With SOGGA, we obtain for Ca2Sn3Al (P1) an electronic density of states near the Fermi level (within about 0.4 eV) of 0.478 states/eV per atom.

Calculations on Zr3PN (Cmcm) with r²SCAN yield a P-site Vzz of -2.00 ×10²¹ V/m², an EFG asymmetry (P) of 0.24, a N-site Vzz of -1.73 ×10²¹ V/m², an EFG asymmetry (N) of 0.79, a N NQCC (absolute value) of 0.857 MHz and a highest NQR transition frequency for N of 0.813 MHz.